{"compound": "gold(III) chloride (AuCl3)", "space_group": "P21/c", "method": "r²SCAN", "formation enthalpy [eV/atom]": -0.39, "observed": "formation enthalpy = -118.4 kJ/mol (298 K)"}
{"compound": "Li3DySb2", "space_group": "P-3m1", "system": "hole-type charge carriers", "method": "r2SCAN + SOC", "remark": "The undoped crystal's own electrons and holes change the coefficient by 10 μV/K or more up to 10¹⁹ per cm³ at 300 K, up to 10²⁰ at 600 K and up to 10²⁰ at 900 K, and the second set's often at heavier doping and lower temperature too. Those values, of which some even have their sign reversed, hang on the overlap, and on giving electrons and holes the same relaxation time. r2SCAN can close a real gap. In the DFT code and without spin-orbit coupling, HSE06 gives these bands a gap of 0.12 eV", "Seebeck coefficient at 900 K and a carrier concentration of 1e+18 cm⁻³ [uV/K]": -30, "Seebeck coefficient at 900 K and a carrier concentration of 1e+19 cm⁻³ [uV/K]": -21, "Seebeck coefficient at 900 K and a carrier concentration of 1e+20 cm⁻³ [uV/K]": 57}
{"compound": "Ta3O6N", "space_group": "Cm", "method": "r2SCAN+rVV10", "volume [Å3/atom]": 13.7}
{"compound": "InGeS3", "space_group": "P-31m", "method": "r2SCAN+rVV10", "single-axis rms displacement u_rms (In, 298 K) [Å]": 0.114, "single-axis rms displacement u_rms (Ge, 298 K) [Å]": 0.098, "single-axis rms displacement u_rms (S, 298 K) [Å]": 0.106}
{"compound": "Na2UI6", "space_group": "R-3", "method": "r2SCAN+rVV10", "monolayer thickness t (top to bottom atomic plane) [Å]": 3.58, "bulk layer spacing d [Å]": 6.92, "shortest interatomic distance between layers [Å]": 4.20}
{"compound": "LuNi2TaO6", "space_group": "R3", "method": "CHGNet 0.3.0 (machine-learned potential)", "volume [Å3/atom]": 11.5}
{"compound": "gallium tantalate (GaTaO4)", "space_group": "Cmmm", "system": "uniaxial strain ∥ [100]: +2%", "method": "PET-MAD-S 1.6 (machine-learned potential)", "strain-induced change in total energy [meV/atom]": 7.009, "uniaxial tensile stress (negative in compression) [GPa]": 10.22}
{"compound": "cubic Si(100)/cubic SrN2O6(100)", "method": "r2SCAN+rVV10", "interfacial work of separation [J/m2]": 0.70, "shortest interatomic distance across the interface [Å]": 1.88, "interface dipole [eV]": 0.51}
{"compound": "TaRhSi", "space_group": "Pnma", "system": "n-type carriers", "method": "r2SCAN + SOC", "remark": "The undoped crystal's own electrons and holes change the coefficient by 10 μV/K or more up to 10²¹ per cm³ at 300 K, up to 10²¹ at 600 K and up to 10²¹ at 900 K, and the second set's often at heavier doping and lower temperature too. Those values, of which some even have their sign reversed, hang on the overlap, and on giving electrons and holes the same relaxation time. HSE06 gives these bands no gap", "Seebeck coefficient at 600 K and a carrier concentration of 1e+18 cm⁻³ [uV/K]": 8, "Seebeck coefficient at 600 K and a carrier concentration of 1e+19 cm⁻³ [uV/K]": 8, "Seebeck coefficient at 600 K and a carrier concentration of 1e+20 cm⁻³ [uV/K]": 7, "Seebeck coefficient at 600 K and a carrier concentration of 1e+21 cm⁻³ [uV/K]": -12}
{"compound": "vanadium(III) phosphate (VPO4)", "space_group": "Pnma", "method": "r2SCAN + SOC", "μ_orb of V (spins ∥ b) [Bohr magnetons]": -0.032, "μ_orb of V (spins ∥ a) [Bohr magnetons]": -0.037}
{"compound": "ZrTi2Ga5", "space_group": "I4/mmm", "method": "r²SCAN", "unscreened Drude plasma frequency ħω_p [eV]": 4.06, "smallest eigenvalue of the unscreened plasma frequency tensor [eV]": 3.16, "lowest-energy plasmon [eV]": 15.64, "total solar absorptance of an opaque surface [%]": 45, "fraction of daylight transmitted by a 10-nm-thick film [%]": 19, "hyperbolic spectral bandwidth Δ(ħω) [eV]": 0.00}
{"compound": "thorium silicate (ThSiO4)", "space_group": "P21/c", "method": "r2SCAN+rVV10", "calculated band-gap energy [eV]": 5.41}